Calculated properties

formula & symmetry & functional & remark & result \\
\hline
CsSiBr$_3$ & Pmn2$_1$ & r2SCAN+rVV10 & - & total magnetic moment 0.00 μB/formula unit \\
TlPbF3 & Pnma & DFT-HSE06 & - & magnetic moment 0.00 μB per formula unit \\
InSc$_2$Li & Fm$\bar{3}$m & DFT-r2SCAN & the magnetic order is undecided & magnetic moment 0.7 μB/formula unit \\
BaIrP & P213 & DFT-r2SCAN & - & total magnetic moment 0.00 μB per formula unit \\